Simulation summary

When LaMg2P2 in P-3m1 is calculated with r2SCAN, the states at the Fermi level per eV per atom of its element (La 5d) is 1.06, the states at the Fermi level per eV per atom of its element (La 4f) is 0.14 and the states at the Fermi level per eV per atom of its element (P 3p) is 0.093.
When Rb2CeNb2O7 in Cmcm is calculated with r2SCAN+U, the states at the Fermi level per eV per atom of its element (Ce 5d) is 0.037, the states at the Fermi level per eV per atom of its element (Ce 4f) is 0.34, the states at the Fermi level per eV per atom of its element (Nb 4d) is 0.43 and the states at the Fermi level per eV per atom of its element (O 2p) is 0.026.
We ran r2SCAN on Mg6IrAg2 in P-3m1 and found that its states at the Fermi level per eV per atom of its element (Ir 5d) is 0.61 and its states at the Fermi level per eV per atom of its element (Ag 4d) is 0.042.
When Sc8Si3AsTe4 in R-3m is calculated with r2SCAN, the states at the Fermi level per eV per atom of its element (Sc 3d) is 0.34, the states at the Fermi level per eV per atom of its element (Si 3p) is 0.082, the states at the Fermi level per eV per atom of its element (As 4s) is 0.001, the states at the Fermi level per eV per atom of its element (As 4p) is 0.033, the states at the Fermi level per eV per atom of its element (Te 5s) is 0.001 and the states at the Fermi level per eV per atom of its element (Te 5p) is 0.056.
We ran r2SCAN+rVV10 on Ba3NbP4 in Pnma and found that its states at the Fermi level per eV per atom of its element (Ba 5d) is 0.063, its states at the Fermi level per eV per atom of its element (Nb 4d) is 0.31 and its states at the Fermi level per eV per atom of its element (P 3p) is 0.091.
When Sc4RhZn2In in R-3m is calculated with r2SCAN, the states at the Fermi level per eV per atom of its element (Sc 3d) is 0.77, the states at the Fermi level per eV per atom of its element (Rh 4d) is 0.27, the states at the Fermi level per eV per atom of its element (Zn 3d) is 0.014, the states at the Fermi level per eV per atom of its element (In 5s) is 0.011 and the states at the Fermi level per eV per atom of its element (In 5p) is 0.26.
When Ni7InP2 in I4/mmm is calculated with r2SCAN, the states at the Fermi level per eV per atom of its element (Ni 3d) is 0.59, the states at the Fermi level per eV per atom of its element (In 5s) is 0.065, the states at the Fermi level per eV per atom of its element (In 5p) is 0.16 and the states at the Fermi level per eV per atom of its element (P 3p) is 0.39.
When Hf3RhN in Cmcm is calculated with r2SCAN, the states at the Fermi level per eV per atom of its element (Hf 5d) is 0.45, the states at the Fermi level per eV per atom of its element (Rh 4d) is 0.50 and the states at the Fermi level per eV per atom of its element (N 2p) is 0.043.
We ran r2SCAN+rVV10 on Ca6Sb2PS in P21/c and found that its states at the Fermi level per eV per atom of its element (Ca 3d) is 0.24, its states at the Fermi level per eV per atom of its element (Sb 5s) is 0.009, its states at the Fermi level per eV per atom of its element (Sb 5p) is 0.059, its states at the Fermi level per eV per atom of its element (P 3p) is 0.024 and its states at the Fermi level per eV per atom of its element (S 3p) is 0.012.
When V3PdC in C2/m is calculated with r2SCAN, the states at the Fermi level per eV per atom of its element (V 3d) is 1.08, the states at the Fermi level per eV per atom of its element (Pd 4d) is 0.25 and the states at the Fermi level per eV per atom of its element (C 2p) is 0.054.
We ran r2SCAN on CaBi2F11 in Ibam and found that its states at the Fermi level per eV per atom of its element (Ca 3d) is 0.046, its states at the Fermi level per eV per atom of its element (Bi 6s) is 0.52, its states at the Fermi level per eV per atom of its element (Bi 6p) is 0.043 and its states at the Fermi level per eV per atom of its element (F 2p) is 0.16.
When Ti5Al2C3 MAX phase is calculated with r2SCAN, the states at the Fermi level per eV per atom of its element (Ti 3d) is 0.51, the states at the Fermi level per eV per atom of its element (Al 3p) is 0.13 and the states at the Fermi level per eV per atom of its element (C 2p) is 0.030.
We ran r2SCAN+rVV10 on TlCrGeTe3 in P21/m and found that its states at the Fermi level per eV per atom of its element (Tl 6s) is 0.007, its states at the Fermi level per eV per atom of its element (Tl 6p) is 0.041, its states at the Fermi level per eV per atom of its element (Cr 3d) is 0.077, its states at the Fermi level per eV per atom of its element (Ge 4s) is 0.018, its states at the Fermi level per eV per atom of its element (Ge 4p) is 0.020 and its states at the Fermi level per eV per atom of its element (Te 5s) is 0.004.
When NbWNi14 in P4/mmm is calculated with r2SCAN, the states at the Fermi level per eV per atom of its element (Nb 4d) is 0.28, the states at the Fermi level per eV per atom of its element (W 5d) is 0.44 and the states at the Fermi level per eV per atom of its element (Ni 3d) is 0.97.
When γ-platinum dibismuthide is calculated with r2SCAN+rVV10, the states at the Fermi level per eV per atom of its element (Pt 5d) is 0.15, the states at the Fermi level per eV per atom of its element (Bi 6s) is 0.021 and the states at the Fermi level per eV per atom of its element (Bi 6p) is 0.33.
We ran r2SCAN on La2ScZrPt2 in Ibam and found that its states at the Fermi level per eV per atom of its element (La 5d) is 1.06, its states at the Fermi level per eV per atom of its element (La 4f) is 0.095, its states at the Fermi level per eV per atom of its element (Sc 3d) is 0.77, its states at the Fermi level per eV per atom of its element (Zr 4d) is 0.82 and its states at the Fermi level per eV per atom of its element (Pt 5d) is 0.13.